| Crystal | Space group | Case | Theory | Remark | Result |
|---|---|---|---|---|---|
| KU2Se6 | Pnma, no. 62 | - | r2SCAN+rVV10 | - | density 6.30 g/cc; signed distance to the hull of all other phases (positive above) 53 meV per atom; cohesive energy (E_coh) 4.55 eV atom⁻¹ |
| ScInW2N6 | Pm, no. 6 | - | GGA-PBEsol | - | density 7.236 g/cc; average nearest-neighbour interatomic distance 1.914 Å; length of lattice vector a 5.323 Å; b-axis lattice constant 3.481 Å; c 7.949 Å; lattice parameter β (conventional cell) 107.7 deg |
| TaIn | P4/nmm, no. 129 | no spin | r²SCAN | - | density 12.01 g/cc; cohesive energy (E_coh) 4.95 eV atom⁻¹; density of states at the Fermi level 0.687 per eV per atom |
| melt-quenched amorphous Ga0.37Zn0.34W0.2In0.09O1.63 | - | - | r2SCAN+rVV10 | a learned potential made the glass | density 5.811 g/cc; Young's modulus E 71.7 GPa; average cation coordination number 4.58; average bond length 1.924 Å; formation energy -1.93 eV atom⁻¹ |
| NaGa(SeO4)2 | C2/m, no. 12 | - | r2SCAN+rVV10 | - | density 4.16 g/cc; signed distance to the hull of all other phases (positive above) -25 meV per atom; cohesive energy (E_coh) 3.94 eV atom⁻¹ |
| hafnium tungstate | P-3m1, no. 164 | - | r2SCAN+rVV10 | - | density 6.62 g/cc |
| melt-quenched amorphous SiTaOxNy (Si:Ta = 81:19, O:N = 72:28) | - | - | a learned potential | - | density 3.569 g/cc; number density of atoms 71.326 atoms/nm³; average cation coordination number 4.175 |
| Ni2Pd5Se4 | P2_12_12, no. 18 | - | r²SCAN | - | density 8.77 g/cc; cohesive energy (E_coh) 3.85 eV atom⁻¹; density of states at the Fermi level 0.531 per eV per atom |
| YAu3Ge | P4mm, no. 99 | - | r²SCAN | - | density 12.35 g/cc; average nearest-neighbour interatomic distance 2.624 Å; length of lattice vector a 4.208 Å; c 5.712 Å; average distance from the Au site to its first coordination shell 2.925 Å |
| RuIr3In4 | Im-3m, no. 229 | - | r2SCAN+rVV10 | - | density 14.36 g/cc; signed distance to the hull of all other phases (positive above) 56 meV per atom; cohesive energy (E_coh) 5.16 eV atom⁻¹; density of states at the Fermi level 0.22 per eV per atom |
| EuPtAl2 | R-3m, no. 166 | - | GGA-PBEsol | - | density 7.997 g/cc; average nearest-neighbour interatomic distance 2.696 Å; length of lattice vector a 4.251 Å; c 15.96 Å; smallest separation between any platinum atom and another atom 2.529 Å |
| melt-quenched amorphous Ga0.25As0.13Sb0.07Se0.55 | - | - | r2SCAN+rVV10 | a learned potential made the glass | density 4.846 g/cc; Young's modulus E 28.354 GPa; average coordination number 2.967; average bond length 2.474 Å; formation energy -0.392 eV atom⁻¹ |
| Cs2SmReN4 | Pc | - | r²SCAN | - | density 5.94 g/cc; signed distance to the hull of all other phases (positive above) 20 meV per atom |
| ZrOsTe | F-43m, no. 216 | - | r²SCAN | - | density 10.73 g/cc; signed distance to the hull of all other phases (positive above) 196 meV per atom; cohesive energy (E_coh) 5.91 eV atom⁻¹ |
| Bi3Cd5O12 | R-3, no. 148 | - | r²SCAN | - | density 7.83 g/cc; signed distance to the hull of all other phases (positive above) 74 meV per atom; cohesive energy (E_coh) 3.38 eV atom⁻¹; density of states at the Fermi level 0.13 per eV per atom |
| melt-quenched amorphous Zr0.48Ti0.21Ga0.16Al0.15O1.845 | - | - | r2SCAN+rVV10 | a learned potential made the glass | density 4.83 g/cc |